FeInAl2 (I4/mmm)
functional: WC
calculated band gap: 0.00 eV

AgCuZrTe3 (C2/m)
functional: HSE06 + spin-orbit coupling
intrinsic thermopower at 300 K: 290 μV K⁻¹
intrinsic thermopower at 600 K: 105 μV K⁻¹
intrinsic thermopower at 900 K: 65 μV K⁻¹

monoclinic Cs2NaCo(CN)6(1 0 -1) slab (#14), terminated by N over N, C and C
functional: r2SCAN
change in distance of the outermost N atoms from the slab midplane on relaxation: -0.16 Å

GaSb/MgS0.25Te0.75 on GaSb(110)
functional: HSE06 + spin-orbit coupling
remark: this method failed a lab check: barrier for electrons
Ec(MgS0.25Te0.75) - Ec(GaSb): 0.594 eV

YBiO2S (P3m1)
functional: r2SCAN
lowest q = 0 optical phonon frequency ν_opt (minus sign if imaginary): 94.60 cm-1
lattice thermal conductivity (κxx + κyy + κzz)/3 at 300 K: 4.585 W m-1 K-1
lattice thermal conductivity κ⊥ (normal to c) at 300 K: 4.873 W m-1 K-1
lattice thermal conductivity in the c direction at 300 K: 4.007 W m-1 K-1
directionally averaged lattice thermal conductivity at 300 K without isotope scattering: 4.589 W m-1 K-1

tetragonal BeSe (#136), -1% strain applied along the [001] axis
functional: PET-MAD-S 1.6 (machine-learned potential)
lowest q = 0 optical phonon frequency ν_opt (minus sign if imaginary): 45.06 cm-1
lattice thermal conductivity (κxx + κyy + κzz)/3 at 300 K: 39.73 W m-1 K-1
lattice thermal conductivity κ⊥ (normal to c) at 300 K: 32.56 W m-1 K-1
lattice thermal conductivity in the c direction at 300 K: 54.08 W m-1 K-1
directionally averaged lattice thermal conductivity at 300 K without isotope scattering: 52.86 W m-1 K-1

Sr2U(SeH)Se4 (Cmc21)
functional: r2SCAN+rVV10
main component Vzz of the EFG tensor at H: 1.59 ×10²¹ V/m²
asymmetry parameter η of the H EFG tensor: 0.04
magnitude of CQ(H): 0.110 MHz
highest ν_NQR(H): 0.083 MHz

orthorhombic Ba2Bi2O7 (#74)
functional: GW (G0W0 from r2SCAN)
calculated band gap: 1.64 eV